Simulation summary

When YMnInSe3 (#11) (at 300 K) is calculated with r²SCAN+rVV10, the median speed (heat carriers along the best direction) is 0.99 km/s and the median lifetime (heat carriers along the best direction) is 2.7 ps.